First-principles data

r²SCAN predicts that xenotime-type ScAsO₄ has a unit cell volume of 276.8 Å³ and a number of atoms in the cell of 24.
r²SCAN predicts that delafossite CuScO₂ (R-3m, #166) has a unit cell volume (hexagonal axes) of 152.5 Å³ and a number of atoms in the cell of 12.
MACE-MPA-0 (machine-learned potential) gives cubic calcium strontium titanium oxide (CaSrTi₂O₆) (Fm-3m, #225) a unit cell volume of 480.6 Å³ and a number of atoms in the cell of 40.
PBEsol gives hexagonal lithium gallium silicide (LiGaSi) (P6₃/mmc, #194) a unit cell volume of 107.5 Å³, a number of formula units Z of 2 and a volume per atom of 17.92 Å³.